Computed values

[vdW-DF-cx] sudovikovite (platinum diselenide): unit cell volume = 60.06 Å³, number of atoms in the cell = 3
[SCAN+rVV10] Nb5 W1 in P4/mmm, no. 123: unit cell volume (Z = 1) = 103.7 Å³
[PBEsol] Ga2 Ta1 Zn1 in P4/mmm, no. 123: volume of the unit cell (4 atoms) = 60.44 Å³
[r2SCAN+rVV10] BaIn6Bi4 in P-6m2: volume of the conventional unit cell = 354.8 Å³, number of formula units Z = 1, volume per atom = 32.25 Å³
[r²SCAN] C1 N2 V1 W2 in Amm2, no. 38: unit-cell volume (Z = 2) = 117.1 Å³
[optB88-vdW] C2 Cd1 In1 Sc1 in P4̄m2, no. 115: volume of the unit cell = 88.47 Å³, number of atoms in the cell = 5
[PBEsol] As1 B1 In3 P3 in Cm, no. 8: unit cell volume (16 atoms) = 350.5 Å³
[r²SCAN] Mo2 Ti6 Zr1 in P3̄m1, no. 164: cell volume V = 156.2 Å³, number of formula units Z = 1